Calculated properties

According to r²SCAN with HSE06 band edges, interstitial H in RhSbAs in P21/c (in the growth that favours it most) has a formation energy with Fermi level in mid gap of 1.46 eV. At the r²SCAN with HSE06 band edges level, $\mathrm{Zr_{Y}}$ in YAg$_{2}$GaS$_{4}$ in No. 1 (site 1a at 0.38 0.59 0.97, in the growth that favours it most) shows a formation energy with Fermi level in mid gap of 0.31 eV. According to r²SCAN with HSE06 band edges, N on Se's site in SrCuScSe2S in Cmcm (in the growth that favours it most) (remark: further charges may be stable) has a formation energy with Fermi level in mid gap of 2.37 eV. According to r²SCAN with HSE06 band edges, $\mathrm{N_{O}}$ in Ba$_{2}$MgC$_{6}$O$_{6}$N$_{6}$ in No. 148 (in equilibrium with the phases into which the crystal would decompose) has a formation energy with Fermi level in mid gap of 1.64 eV. According to r²SCAN with HSE06 band edges, $\mathrm{O_{F}}$ in CaCuSF in No. 129 (in the growth that favours it most) has a formation energy with Fermi level in mid gap of -0.23 eV. According to r²SCAN+rVV10 with HSE06 band edges, $\mathrm{Sr_{i}}$ in cubic antiperovskite Sr$_{3}$BiN (in the growth that favours it most) (remark: further charges may be stable) has a formation energy with Fermi level in mid gap of 2.69 eV. At the r²SCAN+rVV10 with HSE06 band edges level, $\mathrm{H_{i}}$ in Mg$_{2}$HgZnSe$_{4}$ in No. 121 (in the growth that favours it most) shows a formation energy with Fermi level in mid gap of 1.31 eV. At the r²SCAN+rVV10 with HSE06 band edges level, $\mathrm{C_{O}}$ in Bi$_{6}$TeO$_{12}$ in No. 148 (site 18f at 0.04 0.17 0.88, in the growth that favours it most) (remark: further charges may be stable) shows a formation energy with Fermi level in mid gap of 6.24 eV. According to r²SCAN with HSE06 band edges, $\mathrm{P_{i}}$ in GaAlP$_{2}$ in No. 160 (in the growth that favours it most) has a formation energy with Fermi level in mid gap of 3.65 eV. According to r²SCAN with HSE06 band edges, $\mathrm{N_{O}}$ in Cu$_{2}$GaAlO$_{4}$ in No. 164 (site 2d at 1/3 2/3 0.09, in the growth that favours it most) (remark: further charges may be stable) has a formation energy with Fermi level in mid gap of 2.94 eV. At the r²SCAN with HSE06 band edges level, F on O's site in ScTaO4 in Pnc2 (site 4c at 0.19 0.21 0.29, in the growth that favours it most) (remark: further charges may be stable) shows a formation energy with Fermi level in mid gap of -1.21 eV. According to r²SCAN with HSE06 band edges, N on Se's site in Cu2ZnGeSe2S2 in Pmn21 (in the growth that favours it most) has a formation energy with Fermi level in mid gap of 2.45 eV. According to r²SCAN with HSE06 band edges, $\mathrm{F_{Se}}$ in marcasite-type iron diselenide (in the growth that favours it most) has a formation energy with Fermi level in mid gap of 2.33 eV. According to r²SCAN+rVV10 with HSE06 band edges, $\mathrm{V_{Te}}$ in Cd$_{2}$ZnTe$_{2}$Se in No. 36 (in the growth that favours it most) has a formation energy with Fermi level in mid gap of 1.55 eV. According to r²SCAN with HSE06 band edges, $\mathrm{H_{i}}$ in HgPbP$_{14}$ in No. 62 (in the growth that favours it most) has a formation energy with Fermi level in mid gap of 1.29 eV. According to r²SCAN with HSE06 band edges, $\mathrm{Al_{Zn}}$ in Cd$_{2}$ZnO$_{3}$ in No. 44 (in the growth that favours it most) (remark: further charges may be stable; Its formation energy is below zero at every Fermi level, so either the crystal takes up this defect in bulk, or a competing phase that would limit it isn't listed) has a formation energy with Fermi level in mid gap of -1.45 eV. According to r²SCAN with HSE06 band edges, Mg on La's site in La3CuO2S3 in Pnma (site 4c at 0.29 0.25 0.39, in the growth that favours it most) (remark: further charges may be stable) has a formation energy with Fermi level in mid gap of 0.77 eV. At the r²SCAN+rVV10 with HSE06 band edges level, Te vacancy in SnSb2Te4 in R-3m (site 6c at 0 0 0.13, in the growth that favours it most) (remark: further charges may be stable) shows a formation energy with Fermi level in mid gap of 1.67 eV. According to r²SCAN with HSE06 band edges, $\mathrm{Na_{i}}$ in KNa$_{2}$O(OH) in No. 107 (in the growth that favours it most) has a formation energy with Fermi level in mid gap of 0.50 eV. According to r²SCAN with HSE06 band edges, C on P's site in SrP2 in P21/c (site 4e at 0.16 0.69 0.33, in the growth that favours it most) has a formation energy with Fermi level in mid gap of 2.28 eV. At the r²SCAN+rVV10 with HSE06 band edges level, $\mathrm{In_{Al}}$ in In$_{7}$AlP$_{8}$ in No. 216 (in the growth that favours it most) (remark: Its formation energy is below zero at every Fermi level, so either the crystal takes up this defect in bulk, or a competing phase that would limit it isn't listed) shows a formation energy with Fermi level in mid gap of -0.19 eV. According to r²SCAN with HSE06 band edges, Zn on Sn's site in ilmenite-type ZnSnO3 in R-3 (in the growth that favours it most) has a formation energy with Fermi level in mid gap of 2.84 eV. At the r²SCAN with HSE06 band edges level, $\mathrm{Ge_{B}}$ in beta-potassium tetrahydroborate (in equilibrium with the phases into which the crystal would decompose) shows a formation energy with Fermi level in mid gap of 2.45 eV. At the r²SCAN with HSE06 band edges level, $\mathrm{V_{S}}$ in FePS in No. 14 (in the growth that favours it most) shows a formation energy with Fermi level in mid gap of 3.04 eV. At the r²SCAN+rVV10 with HSE06 band edges level, $\mathrm{V_{Pt}}$ in PtN$_{2}$S$_{2}$ in No. 12 (in equilibrium with the phases into which the crystal would decompose) (remark: further charges may be stable) shows a formation energy with Fermi level in mid gap of 2.88 eV. According to r²SCAN+rVV10 with HSE06 band edges, Ag on Mg's site in AgMgGaSe3 in Cm (in the growth that favours it most) has a formation energy with Fermi level in mid gap of 0.06 eV. According to r²SCAN+rVV10 with HSE06 band edges, $\mathrm{Na_{Cu}}$ in NaLi$_{2}$CuBr$_{4}$ in No. 121 (in equilibrium with the phases into which the crystal would decompose) has a formation energy with Fermi level in mid gap of 0.23 eV. At the r²SCAN with HSE06 band edges level, $\mathrm{N_{O}}$ in 2H-barium nickel trioxide (in the growth that favours it most) shows a formation energy with Fermi level in mid gap of 3.31 eV. According to r²SCAN+rVV10 with HSE06 band edges, Cl on O's site in C16H6O8Pb2 in C2/m (site 8j at 0.2 0.19 0.79, in equilibrium with the phases into which the crystal would decompose) has a formation energy with Fermi level in mid gap of 2.51 eV. At the r²SCAN with HSE06 band edges level, $\mathrm{C_{O}}$ in beta-tantalum oxide nitride in No. 14 (in the growth that favours it most) (remark: further charges may be stable) shows a formation energy with Fermi level in mid gap of 3.23 eV. According to r²SCAN+rVV10 with HSE06 band edges, $\mathrm{O_{S}}$ in orpiment (diarsenic trisulfide) in No. 14 (site 4e at 0.39 0.62 0.9, in the growth that favours it most) (remark: further charges may be stable) has a formation energy with Fermi level in mid gap of 0.23 eV. At the r²SCAN+rVV10 with HSE06 band edges level, $\mathrm{Li_{i}}$ in molybdic oxide-II (in equilibrium with the phases into which the crystal would decompose) (remark: further charges may be stable) shows a formation energy with Fermi level in mid gap of -0.05 eV.